DFT results

We ran r2SCAN meta-GGA on AgNdO2 [R-3m] and found that its highest Γ-point phonon frequency without LO–TO splitting is 593 1/cm, its position of the strongest Raman peak between 120 and 400 cm⁻¹ is 360 1/cm, its dS/dΩ of the strongest Raman line within 120–400 cm⁻¹ is 264.2 10⁻⁹ per cm and steradian, its integrated intensity of the strongest Raman peak between 120 and 400 cm⁻¹ relative to the whole spectrum is 92 % and its total Raman dS/dΩ (non-LO modes, 120–400 cm⁻¹) is 264.2 10⁻⁹ per cm and steradian.